First-principles data

[HSE06] Cu₅Zn₄Te₃O₁₈ (No. 15): largest magnitude of the magnetisation integrated over one Cu-centred atomic sphere = 0.78 Bohr magnetons, largest magnitude of the magnetisation integrated over one O-centred atomic sphere = 0.11 Bohr magnetons
[HSE06] Ti₂O₃ (No. 12): largest magnitude of the magnetisation integrated over one Ti-centred atomic sphere = 0.64 Bohr magnetons
[HSE06] Cs₂KMoCl₆ (No. 225): largest magnitude of the magnetisation integrated over one Mo-centred atomic sphere = 2.10 Bohr magnetons
[HSE06] NaBiCu₂O₄ (No. 129): largest magnitude of the magnetisation integrated over one Cu-centred atomic sphere = 0.69 Bohr magnetons
[HSE06] Ba2CaFeV2F14 (C2/c): largest magnitude of the magnetisation integrated over one Fe-centred atomic sphere = 3.42 Bohr magnetons, largest magnitude of the magnetisation integrated over one V-centred atomic sphere = 1.52 Bohr magnetons
[HSE06] Rb₂MnI₅ (No. 107): largest magnitude of the magnetisation integrated over one Mn-centred atomic sphere = 4.27 Bohr magnetons
[HSE06] Cs₂NaVBr₆ (No. 225): largest magnitude of the magnetisation integrated over one V-centred atomic sphere = 1.84 Bohr magnetons
[HSE06] Cs₃MnCl₅ (No. 140): largest magnitude of the magnetisation integrated over one Mn-centred atomic sphere = 4.31 Bohr magnetons
[HSE06] Li₄FeRuO₆ (No. 5): largest magnitude of the magnetisation integrated over one Fe-centred atomic sphere = 4.00 Bohr magnetons, largest magnitude of the magnetisation integrated over one Ru-centred atomic sphere = 1.68 Bohr magnetons
[HSE06] Ni₂Ta₁₁Se₈ (No. 58): largest magnitude of the magnetisation integrated over one Ni-centred atomic sphere = 0.27 Bohr magnetons, largest magnitude of the magnetisation integrated over one Ta-centred atomic sphere = 0.17 Bohr magnetons
[HSE06] Li₄TaO₅ (No. 87): largest magnitude of the magnetisation integrated over one O-centred atomic sphere = 0.25 Bohr magnetons
[HSE06] SrMgCo₂F₈ (No. 10): largest magnitude of the magnetisation integrated over one Co-centred atomic sphere = 2.65 Bohr magnetons